{"compound": "GeSi7", "space_group": "P-4m2", "system": "+3% biaxial strain in the (001) plane", "method": "PBEsol", "lowest ω_opt(Γ) (< 0 if imaginary) [cm-1]": 100.2, "Tr(κ_L)/3 at 300 K [W/(m K)]": 51.66, "phonon thermal conductivity perpendicular to the c-axis at 300 K [W/(m K)]": 59.91, "κ_L along the c axis at 300 K [W/(m K)]": 35.16, "isotopically pure lattice thermal conductivity κ_pure at 300 K, averaged over x, y and z [W/(m K)]": 56.22}
{"compound": "PbBr₃", "space_group": "C2/m, No. 12", "system": "+3.38% shear deformation between [100] and [010]", "method": "r2SCAN+rVV10", "lowest ω_opt(Γ) (< 0 if imaginary) [cm-1]": 27.61}
{"compound": "Cd₄SeTe₃", "space_group": "Pmm2, No. 25", "method": "PBEsol", "lowest ω_opt(Γ) (< 0 if imaginary) [cm-1]": 32.47, "Tr(κ_L)/3 at 300 K [W/(m K)]": 4.329, "isotopically pure lattice thermal conductivity κ_pure at 300 K, averaged over x, y and z [W/(m K)]": 4.377}
{"compound": "KLiSe", "space_group": "P4/nmm, No. 129", "system": "pressure: 3 GPa", "method": "PBEsol", "lowest ω_opt(Γ) (< 0 if imaginary) [cm-1]": 96.77, "Tr(κ_L)/3 at 300 K [W/(m K)]": 6.162, "phonon thermal conductivity perpendicular to the c-axis at 300 K [W/(m K)]": 7.334, "κ_L along the c axis at 300 K [W/(m K)]": 3.819, "isotopically pure lattice thermal conductivity κ_pure at 300 K, averaged over x, y and z [W/(m K)]": 6.686}
{"compound": "ilmenite-type NiTiO₃", "system": "+4.5% axial strain along [1-100] at fixed cross-section", "method": "PBEsol", "remark": "not the ground state", "lowest ω_opt(Γ) (< 0 if imaginary) [cm-1]": 177.8}
{"compound": "SrBiAsO₆", "space_group": "P312, No. 149", "system": "ε_biax = -2.4% in the (0001) plane", "method": "r2SCAN", "lowest ω_opt(Γ) (< 0 if imaginary) [cm-1]": 106.2}
{"compound": "GeTiO₄", "space_group": "Cc, No. 9", "system": "same cell size and shape as GeSiO₄", "method": "r2SCAN", "lowest ω_opt(Γ) (< 0 if imaginary) [cm-1]": 12.95, "relative permittivity ε_r (electronic contribution, averaged over directions)": 3.104, "polarization-averaged long-wavelength refractive index": 1.762}
{"compound": "MgCuO₂", "space_group": "P4/mmm, No. 123", "method": "PBEsol+D4", "lowest ω_opt(Γ) (< 0 if imaginary) [cm-1]": -213.6}
{"compound": "MoAgZn2", "space_group": "P4/mmm", "method": "PET-OMat-S (machine-learned potential)", "lowest ω_opt(Γ) (< 0 if imaginary) [cm-1]": 75.34}
{"compound": "CsNaHgS₂", "space_group": "I-4m2, No. 119", "method": "vdW-DF-C09", "lowest ω_opt(Γ) (< 0 if imaginary) [cm-1]": 53.63}
{"compound": "HfTaNi₄Si₄", "space_group": "Cmmm, No. 65", "system": "pressure: 20 GPa", "method": "optPBE-vdW", "lowest ω_opt(Γ) (< 0 if imaginary) [cm-1]": 100.2}
{"compound": "Co₃Si", "space_group": "P6₃/mmc, No. 194", "method": "HSE06", "lowest ω_opt(Γ) (< 0 if imaginary) [cm-1]": -27.18}
{"compound": "NbPdPt", "space_group": "I4mm", "method": "PET-OMat-S (machine-learned potential)", "lowest ω_opt(Γ) (< 0 if imaginary) [cm-1]": 122.3}
{"compound": "In₃GaAs₃Sb", "space_group": "Pm, No. 6", "system": "-1.5% [001] uniaxial strain", "method": "PET-OMat-S (machine-learned potential)", "lowest ω_opt(Γ) (< 0 if imaginary) [cm-1]": 32.82}
{"compound": "AgTl3As2Se2", "space_group": "P-4m2", "method": "PET-OMAD-S (machine-learned potential)", "lowest ω_opt(Γ) (< 0 if imaginary) [cm-1]": 26.79, "Tr(κ_L)/3 at 300 K [W/(m K)]": 3.446, "phonon thermal conductivity perpendicular to the c-axis at 300 K [W/(m K)]": 3.895, "κ_L along the c axis at 300 K [W/(m K)]": 2.547, "isotopically pure lattice thermal conductivity κ_pure at 300 K, averaged over x, y and z [W/(m K)]": 3.459}
{"compound": "PdAu₂Zn", "space_group": "I-4m2, No. 119", "system": "same cell size and shape as NiAu₂Zn", "method": "r2SCAN", "lowest ω_opt(Γ) (< 0 if imaginary) [cm-1]": 110.8}